Calculated properties

MACE-MPA-0+D3(BJ) (machine-learned potential) run on HfSnO₄ in Pmc2₁, orthorhombic finished: volume of the unit cell = 215.3 Å³, number of formula units Z = 2, volume per atom = 17.94 Å³
r2SCAN meta-GGA run on Na₂La₂O₂I₅ in C2/m, monoclinic finished: unit cell volume = 1361 Å³, number of atoms in the cell = 44, volume per atom = 30.94 Å³
GGA-PBE run on ordered Al₀.₅In₀.₅GaO₃ in Cm, monoclinic finished: cell volume = 230.0 Å³, number of atoms in the cell = 20, volume per atom = 11.50 Å³
GGA-PBEsol run on CaAg2Ge2 in I4/mmm finished: unit-cell volume (Z = 2) = 198.4 Å³
r2SCAN+rVV10 run on Sr₄As₂O in I4/mmm, tetragonal finished: volume of the conventional unit cell = 379.4 Å³, number of formula units Z = 2, volume per atom = 27.10 Å³
r2SCAN meta-GGA run on Ba₂Ti₅O₉ in P4/mmm, tetragonal finished: volume of the conventional unit cell (16 atoms) = 196.5 Å³
r2SCAN meta-GGA run on CuZn in Fd3̄m, cubic finished: unit-cell volume = 200.4 Å³, number of atoms in the cell = 16, volume per atom = 12.53 Å³
HSE06 hybrid DFT run on MgHgTe₂ in Pmn2₁, orthorhombic finished: cell volume V = 276.1 Å³, number of formula units Z = 2, volume per atom = 34.51 Å³
HSE06 hybrid DFT run on Li₃SO₄F in P4̄3m, cubic finished: unit cell volume = 91.52 Å³, number of formula units Z = 1, volume per atom = 10.17 Å³
GGA-PBEsol run on rock salt caesium chloride finished: unit cell volume (Z = 4) = 326.4 Å³
r2SCAN meta-GGA run on Zr₆MnNi in I4/mmm, tetragonal finished: unit-cell volume = 313.6 Å³, number of formula units Z = 2
HSEsol run on Mg3La3AlGa2Si3 in C2 finished: volume of the unit cell = 552.2 Å³, number of atoms in the cell = 24, volume per atom = 23.01 Å³